r2SCAN+rVV10 predicts that Ce2SeCl2 in R-3m, rhombohedral has a DOS at EF of 0.67 per eV per atom. r2SCAN+U predicts that a (010)-oriented surface of MnGa2F6 in C2/c, monoclinic has a VBM depth below vacuum of 6.87 eV. r2SCAN+rVV10 gives C10H16O5 in P-1 a minimum H–O interatomic distance of 1.01 Å, a minimum C–H interatomic distance of 1.09 Å and a minimum C–O interatomic distance of 1.23 Å. r2SCAN+rVV10 gives K3MnZr2Te6 in C2/m, monoclinic a distance to the convex hull of 28 meV/atom, a cohesive energy of the solid of 3.86 eV atom⁻¹, a mass density of 4.89 g cm⁻³ and a formation enthalpy with spin-orbit coupling of -1.081 eV atom⁻¹. DFT-r2SCAN gives BiB2O4(OH) in P31, trigonal a high-frequency dielectric constant of 3.92, a phonon contribution to the static permittivity of 15.9, a refractive index (RI) of 1.98, an optical anisotropy Δn of 0.002, a reflectance in the transparent region below the gap of 0.108 and an electronic polarizability volume of 10.2 Å³ per formula unit. DFT-r2SCAN predicts that HfNbGe in Pnma has an absolute value of the nuclear quadrupole coupling constant of niobium of 19.1 MHz, a highest pure quadrupole resonance frequency of niobium of 3.18 MHz, an electric field gradient Vzz at Ge of -4.44 ×10²¹ V/m², a Ge quadrupolar asymmetry parameter ηQ of 0.64, an absolute value of the nuclear quadrupole coupling constant of germanium of 21.0 MHz and a highest pure quadrupole resonance frequency of germanium of 3.39 MHz. DFT-HSE06 predicts that K2NaNiF6 in I4/mmm, tetragonal has a calculated direct gap Eg^dir of 2.82 eV. HISS+SOC predicts that TiIrAl in P-62m, hexagonal has an electronic DOS in a window of about ±0.2 eV centered on the Fermi energy of 0.031 states/eV per atom.